RbPuO3 [Pm-3m, #221]
functional: r²SCAN+U
total magnetic moment: 0.00 μB per formula unit

AgHg2BSe4 [I-4, #82]
functional: r²SCAN+rVV10
total magnetic moment: 0.00 μB per formula unit